Compound, Symmetry, Functional, Result
Fe2V2O7, Fdd2, PBE+U, volume of the conventional unit cell (88 atoms) 1234 Å³
Hg3STeSe, Cc, HSE06, volume of the conventional unit cell (Z = 4) 721.7 Å³; volume per atom 30.07 Å³
BiSbSe2Te, "R3m, rhombohedral", PBE+D3(BJ), volume of the conventional unit cell (hexagonal axes) 432.8 Å³; number of formula units Z 3
ZnHg4S5, I-4m2, LDA, volume of the conventional unit cell (20 atoms) 471.2 Å³
CdZn3Te4 (cadmium zinc telluride), "Amm2, orthorhombic", AM05, volume of the conventional unit cell 473.4 Å³; number of formula units Z 2
KFe2F7 (potassium iron fluoride), "I4/mmm, tetragonal", PBE, volume of the conventional unit cell (Z = 2) 274.8 Å³
LaBiFe2O6 (lanthanum bismuth iron oxide), "R32, rhombohedral", PBEsol, "volume of the conventional unit cell (hexagonal axes, Z = 3) 335.9 Å³"
CuGaGeP3, "Pnnm, orthorhombic", r2SCAN+rVV10, volume of the conventional unit cell (24 atoms) 455.8 Å³; volume per atom 18.99 Å³